First-principles data

Compound, Symmetry, Method, Remark, Result
cesium gold germanide Cs3AuGe4, "Pmmn, No. 59", r²SCAN+SOC, "The undoped crystal's own electrons and holes change the coefficient by 10 μV/K or more up to 10¹⁸ per cm³ at 900 K, and the second set's often at heavier doping and lower temperature too. Those values hang on the gap, and on giving electrons and holes the same relaxation time. r2SCAN usually makes a gap too narrow. HSE06 gives these bands a gap of 1.24 eV", "undoped a-axis Seebeck coefficient at 600 K -454 uV/K; undoped a-axis Seebeck coefficient at 900 K -383 uV/K; Seebeck coefficient along b at zero doping and T = 600 K -927 uV/K; Seebeck coefficient along b at zero doping and T = 900 K -640 uV/K; S_c (undoped, 600 K) 303 uV/K; S_c (undoped, 900 K) 246 uV/K"
Na2PdSe2, Cmc21, r²SCAN+SOC, "The undoped crystal's own electrons and holes change the coefficient by 10 μV/K or more up to 10¹⁹ per cm³ at 900 K, and the second set's often at heavier doping and lower temperature too. Those values, of which some even have their sign reversed, hang on the gap, and on giving electrons and holes the same relaxation time. r2SCAN usually makes a gap too narrow. HSE06 gives these bands a gap of 1.54 eV", intrinsic Seebeck coefficient at 600 K -447 uV/K; intrinsic Seebeck coefficient at 900 K -334 uV/K
silver copper indium sulfide AgCuIn2S4, "I-4, No. 82", HSE06+SOC, -, intrinsic Seebeck coefficient at 900 K -484 uV/K
ScInSe2, R-3m, HSE06+SOC, -, "S_c (undoped, 600 K) 309 uV/K; S_c (undoped, 900 K) 246 uV/K"
Ba2Zn2P2O, "C2/m, No. 12", HSE06+SOC, -, "Seebeck coefficient along the maximum-conductivity direction at zero doping and T = 900 K -378 uV/K; thermopower S at 900 K (undoped, direction of second-highest electrical conductivity) -526 uV/K; thermoelectric power of the undoped crystal along its least conducting principal axis at 900 K -498 uV/K"
SrCaP2, P-62m, r²SCAN+SOC, "The undoped crystal's own electrons and holes change the coefficient by 10 μV/K or more up to 10¹⁹ per cm³ at 900 K, and the second set's often at heavier doping and lower temperature too. Those values hang on the gap, and on giving electrons and holes the same relaxation time. r2SCAN usually makes a gap too narrow. HSE06 gives these bands a gap of 1.11 eV", intrinsic Seebeck coefficient at 600 K -163 uV/K; intrinsic Seebeck coefficient at 900 K -133 uV/K
CuInSnS4 thiospinel, "Imma, No. 74", r²SCAN+SOC, "The undoped crystal's own electrons and holes change the coefficient by 10 μV/K or more up to 10¹⁸ per cm³ at 600 K and up to 10¹⁹ at 900 K, and the second set's often at heavier doping and lower temperature too. Those values, of which some even have their sign reversed, hang on the gap, and on giving electrons and holes the same relaxation time. r2SCAN usually makes a gap too narrow. HSE06 gives these bands a gap of 1.32 eV", intrinsic Seebeck coefficient at 600 K -307 uV/K; intrinsic Seebeck coefficient at 900 K -252 uV/K
strontium molybdenum nitride Sr5Mo2N7, "P-1, No. 2", r²SCAN+SOC, "The undoped crystal's own electrons and holes change the coefficient by 10 μV/K or more up to 10¹⁸ per cm³ at 900 K, and the second set's often at heavier doping and lower temperature too. Those values hang on the gap, and on giving electrons and holes the same relaxation time. r2SCAN usually makes a gap too narrow. HSE06 gives these bands a gap of 2.09 eV; The holes are so heavy that they may hop rather than move in bands, which the calculation assumes", "Seebeck coefficient along the maximum-conductivity direction at zero doping and T = 900 K -660 uV/K; thermopower S at 900 K (undoped, direction of second-highest electrical conductivity) -689 uV/K; thermoelectric power of the undoped crystal along its least conducting principal axis at 900 K -799 uV/K"